Q: What does r²SCAN+rVV10 give for antiperovskite Ca<sub>3</sub>SnO [Pm-3m, #221]?
A: The unit cell volume (5 atoms) is 110.5 Å³.